DFT results

Compound	Space group	System	Functional	Result
cubic W<sub>3</sub>Rh	Pm-3m	-	AM05	lowest q = 0 optical phonon frequency ν<sub>opt</sub> (minus sign if imaginary) 135.9 cm⁻¹
cubic In<sub>4</sub>BiSb<sub>3</sub>	P-43m	+2.4% uniaxial strain along [001], other dimensions held	DFT-r2SCAN	lowest q = 0 optical phonon frequency ν<sub>opt</sub> (minus sign if imaginary) 35.65 cm⁻¹
trigonal ordered Ba<sub>0.5</sub>Ca<sub>0.5</sub>CuP	P-3m1	-	PET-MAD-S 1.6 (machine-learned potential)	lowest q = 0 optical phonon frequency ν<sub>opt</sub> (minus sign if imaginary) 89.52 cm⁻¹
hexagonal UFe₃B₂	P6/mmm	biaxial ε_∥ = +4.5%, (0001) plane	DFT-PBEsol	lowest q = 0 optical phonon frequency ν<sub>opt</sub> (minus sign if imaginary) 76.49 cm⁻¹
monoclinic Mg<sub>2</sub>ZnPb<sub>3</sub>Se<sub>3</sub>Te<sub>3</sub>	Cm	on the lattice of Mg2ZnCd3Se3Te3	PET-MAD-S 1.6 (machine-learned potential)	lowest q = 0 optical phonon frequency ν<sub>opt</sub> (minus sign if imaginary) 32.25 cm⁻¹
tetragonal Rb<sub>2</sub>PdF<sub>5</sub>	P4/mmm	at 7.5 GPa	DFT-PBEsol	lowest q = 0 optical phonon frequency ν<sub>opt</sub> (minus sign if imaginary) 75.47 cm⁻¹
AgBrCl	P21/m	-	HSE06+D3(BJ)	lowest q = 0 optical phonon frequency ν<sub>opt</sub> (minus sign if imaginary) 28.61 cm⁻¹
tetragonal ordered Hg<sub>0.5</sub>Cd<sub>0.25</sub>Zn<sub>0.25</sub>O	I-42m	-	DFT-PBEsol	lowest q = 0 optical phonon frequency ν<sub>opt</sub> (minus sign if imaginary) 30.94 cm⁻¹
orthorhombic RbBeCl<sub>3</sub>	Cmc2<sub>1</sub>	+2.4% uniaxial strain along [001], other dimensions held	DFT-r2SCAN	lowest q = 0 optical phonon frequency ν<sub>opt</sub> (minus sign if imaginary) 40.39 cm⁻¹; one-third of the trace of the high-frequency dielectric tensor 2.405; polarization-averaged long-wavelength refractive index 1.551
Ag2PbSe2Te	Cmc21	-	DFT-r2SCAN	lowest q = 0 optical phonon frequency ν<sub>opt</sub> (minus sign if imaginary) 16.43 cm⁻¹
orthorhombic La<sub>2</sub>Cu<sub>3</sub>Si	Pmm2	-	DFT-PBEsol	lowest q = 0 optical phonon frequency ν<sub>opt</sub> (minus sign if imaginary) 73.98 cm⁻¹; electron-phonon coupling strength λ 0.520; conduction-electron mean free path at 300 K 4.246 nm
cubic Ni<sub>3</sub>PdC	Pm-3m	-	DFT-HSE06	lowest q = 0 optical phonon frequency ν<sub>opt</sub> (minus sign if imaginary) -159.9 cm⁻¹